ordered Mg₀.₇₅Zn₀.₂₅O (space group Pm-3m, cubic) by WC → energy of mixing ΔE_mix (reference states: MgO and ZnO, both in space group Fm-3m) -10.03 meV atom⁻¹